DFT results

When the MgBr₂(0001)/Mg₃Sb₂(0001) interface is calculated with r2SCAN+rVV10 with HSE06 band edges, the valence band offset of MgBr₂ with respect to Mg₃Sb₂ is -4.62 eV and the conduction band offset of MgBr₂ with respect to Mg₃Sb₂ is 0.318 eV. When I4/mcm RbN3(100) on R-3m Bi2Se3(0001) is calculated with r2SCAN+rVV10 with HSE06 band edges, the valence band offset of RbN₃ with respect to Bi₂Se₃ is -0.40 eV. When the Gd₃GaO₆(110)/B₂O₃(01-11) interface is calculated with r2SCAN+rVV10 with HSE06 band edges (remark: 4f levels left out), the valence band offset of Gd₃GaO₆ with respect to B₂O₃ is 1.18 eV and the conduction band offset of Gd₃GaO₆ with respect to B₂O₃ is -2.01 eV. We ran r2SCAN+rVV10 with dielectric-dependent hybrid r2SCAN band edges on the ZnSnAs₂(110)/AlAs(110) interface (remark: not checked against measurements) and found that its valence band offset of ZnSnAs₂ with respect to AlAs is 0.78 eV and its conduction band offset of ZnSnAs₂ with respect to AlAs is -0.84 eV. We ran r2SCAN+rVV10 with HSE06 band edges on Cm InGa3N4(010) [wurtzite (11-20)] on I4/mmm Sr2ZnN2(001) and found that its valence band offset of InGa₃N₄ with respect to Sr₂ZnN₂ is 0.218 eV and its conduction band offset of InGa₃N₄ with respect to Sr₂ZnN₂ is 0.785 eV. When the TiNiSn(110)/GeS(001) interface is calculated with r2SCAN+rVV10 with HSE06 band edges, the valence band offset of TiNiSn with respect to GeS is 0.07 eV and the conduction band offset of TiNiSn with respect to GeS is -1.02 eV. When the SnO(001)/B₆O(01-12) interface is calculated with r2SCAN+rVV10 with HSE06 band edges, the valence band offset of SnO with respect to B₆O is 1.10 eV and the conduction band offset of SnO with respect to B₆O is -1.46 eV. We ran r2SCAN+rVV10 with HSE06 band edges on Pnma CaTiO3(010) on P63mc GaN(11-20) and found that its valence band offset of CaTiO₃ with respect to GaN is -1.23 eV and its conduction band offset of CaTiO₃ with respect to GaN is -0.51 eV. We ran r2SCAN+rVV10 with HSE06 band edges on the SnSe(100) [Pnma]/cubic GeTe(110) interface and found that its valence band offset of SnSe with respect to GeTe is -0.25 eV and its conduction band offset of SnSe with respect to GeTe is 0.45 eV. We ran r2SCAN+rVV10 with HSE06 band edges on the SnS(100)/As₂Se₃(010) interface and found that its valence band offset of SnS with respect to As₂Se₃ is 0.89 eV. We ran r2SCAN+rVV10 with HSE06 band edges on the RbO(011)/K₂SO₄(100) interface and found that its valence band offset of RbO with respect to K₂SO₄ is 3.82 eV and its conduction band offset of RbO with respect to K₂SO₄ is -0.27 eV. When the Sc₂Se₃(001)/TlI(001) interface is calculated with r2SCAN+rVV10 with HSE06 band edges, the valence band offset of Sc₂Se₃ with respect to TlI is 0.714 eV. We ran r2SCAN+rVV10 with HSE06 band edges on the La₂Hf₂O₇(110)/cubic GaN(110) interface and found that its valence band offset of La₂Hf₂O₇ with respect to GaN is -1.18 eV and its conduction band offset of La₂Hf₂O₇ with respect to GaN is 1.72 eV. When the KZnF₃(110)/Ge(110) interface, fit 2 is calculated with r2SCAN+rVV10 with HSE06 band edges, the valence band offset of KZnF₃ with respect to Ge is -4.71 eV and the conduction band offset of KZnF₃ with respect to Ge is 0.993 eV. When the Al₅C₃N(0001)/hexagonal MoS₂(0001) interface is calculated with r2SCAN+rVV10 with HSE06 band edges, the valence band offset of Al₅C₃N with respect to MoS₂ is 0.538 eV and the conduction band offset of Al₅C₃N with respect to MoS₂ is 1.39 eV. When the Cu₃VSe₄(110)/Dy₂O₃(110) interface is calculated with r2SCAN+rVV10 with HSE06 band edges (remark: 4f levels left out), the valence band offset of Cu₃VSe₄ with respect to Dy₂O₃ is 2.23 eV and the conduction band offset of Cu₃VSe₄ with respect to Dy₂O₃ is -1.57 eV. When the ZnSnP₂(110)/BAsO₄(100) interface is calculated with r2SCAN+rVV10 with HSE06 band edges, the valence band offset of ZnSnP₂ with respect to BAsO₄ is 4.96 eV and the conduction band offset of ZnSnP₂ with respect to BAsO₄ is -0.0678 eV. We ran r2SCAN+rVV10 with HSE06 band edges on R-3 ZnSnF6(11-20) on I41/amd ZrSiO4(110) and found that its valence band offset of ZnSnF₆ with respect to ZrSiO₄ is -1.72 eV and its conduction band offset of ZnSnF₆ with respect to ZrSiO₄ is -1.88 eV. When the YSF(0001)/LaSeF(0001) interface, fit 3 is calculated with r2SCAN+rVV10 with HSE06 band edges, the valence band offset of YSF with respect to LaSeF is 0.0787 eV and the conduction band offset of YSF with respect to LaSeF is 1.16 eV. When the MoSe₂(0001)/SnSe(010) [Cmcm] interface is calculated with r2SCAN+rVV10 with HSE06 band edges, the valence band offset of MoSe₂ with respect to SnSe is -0.91 eV and the conduction band offset of MoSe₂ with respect to SnSe is 0.00 eV. We ran r2SCAN+rVV10 with HSE06 band edges on the zinc-blende BN(110)/GeSe(001) interface and found that its valence band offset of BN with respect to GeSe is -2.29 eV and its conduction band offset of BN with respect to GeSe is 2.17 eV. When the rhombohedral MoS₂(0001)/rhombohedral Al₂O₃(0001) interface is calculated with r2SCAN+rVV10 with HSE06 band edges, the valence band offset of MoS₂ with respect to Al₂O₃ is 1.40 eV and the conduction band offset of MoS₂ with respect to Al₂O₃ is -5.38 eV. When the Si(110)/CuAlS₂(110) interface, fit 2 is calculated with r2SCAN+rVV10 with dielectric-dependent hybrid r2SCAN band edges (remark: not checked against measurements), the valence band offset of Si with respect to CuAlS₂ is 1.48 eV and the conduction band offset of Si with respect to CuAlS₂ is -0.84 eV. We ran r2SCAN+rVV10 with HSE06 band edges on Pnma LaScO3(100) on Pnma LaFeO3(100) and found that its valence band offset of LaScO₃ with respect to LaFeO₃ is -0.858 eV and its conduction band offset of LaScO₃ with respect to LaFeO₃ is 1.32 eV. When the RbBr(100)/CsPbF₃(100) interface is calculated with r2SCAN+rVV10 with HSE06 band edges, the valence band offset of RbBr with respect to CsPbF₃ is -1.54 eV and the conduction band offset of RbBr with respect to CsPbF₃ is 1.06 eV. We ran r2SCAN+rVV10 with HSE06 band edges on the LaScO₃(001)/KZnF₃(110) interface, fit 2 and found that its valence band offset of LaScO₃ with respect to KZnF₃ is 1.82 eV and its conduction band offset of LaScO₃ with respect to KZnF₃ is 1.28 eV. When the BaMoO₄(001)/Bi₂TeO₆(010) interface is calculated with r2SCAN+rVV10 with HSE06 band edges, the valence band offset of BaMoO₄ with respect to Bi₂TeO₆ is -0.952 eV and the conduction band offset of BaMoO₄ with respect to Bi₂TeO₆ is 1.61 eV. We ran HSE06 on the GaP(110)/SiGe(110) interface (remark: not checked against measurements) and found that its valence band offset of GaP with respect to SiGe is -0.84 eV and its conduction band offset of GaP with respect to SiGe is 0.36 eV. When F-43m GaSb(110) on F-43m AlSb(110) is calculated with r2SCAN+rVV10 with dielectric-dependent hybrid r2SCAN band edges, the valence band offset of GaSb with respect to AlSb is 0.54 eV. Experiment gives the interface of GaSb with AlSb a valence band offset of 0.4 eV (in size). We ran r2SCAN+rVV10 with HSE06 band edges on the Ba₂PCl(0001)/InTaO₄(010) interface and found that its valence band offset of Ba₂PCl with respect to InTaO₄ is 3.54 eV and its conduction band offset of Ba₂PCl with respect to InTaO₄ is 0.00 eV. When the SrMg₂Sb₂(0001)/SrP(10-10) interface is calculated with r2SCAN+rVV10 with HSE06 band edges, the valence band offset of SrMg₂Sb₂ with respect to SrP is -0.0266 eV and the conduction band offset of SrMg₂Sb₂ with respect to SrP is 0.132 eV. When the YVO₄(100)/RbHoS₂(0001) interface is calculated with r2SCAN+rVV10 with HSE06 band edges (remark: 4f levels left out), the valence band offset of YVO₄ with respect to RbHoS₂ is -3.85 eV and the conduction band offset of YVO₄ with respect to RbHoS₂ is -2.56 eV.